Computed values

1. ZrAu₂Zn (110) in Fm-3m: r²SCAN workfunction 4.2 eV